mullite-type Al5O9B by a fit to the RPA's screening (on r2SCAN's bands) -> reciprocal screening length 1.40 Å⁻¹
Be3ZnTe4 [I-42m, #121] by a fit to the RPA's screening (on r2SCAN's bands) -> reciprocal screening length 1.20 Å⁻¹
sodium strontium orthoborate [P21/c, #14] by a fit to the RPA's screening (on r2SCAN's bands) -> reciprocal screening length 1.42 Å⁻¹
Ga2Sr3As4 [C2/c, #15] by a fit to the RPA's screening (on r2SCAN's bands) -> reciprocal screening length 1.19 Å⁻¹
GaZnAgSe3 [C2221, #20] by a fit to the RPA's screening (on r2SCAN's bands) -> reciprocal screening length 1.21 Å⁻¹
1T'''-molybdenum disulfide by a fit to the RPA's screening (on r2SCAN's bands) -> reciprocal screening length 1.35 Å⁻¹
BaCa2MgSi2O8 [P-3] by a fit to the RPA's screening (on r2SCAN's bands) -> reciprocal screening length 1.44 Å⁻¹
ordered PbZr0.625Ti0.375O3 [Pm, #6] by a fit to the RPA's screening (on r2SCAN's bands) -> reciprocal screening length 1.35 Å⁻¹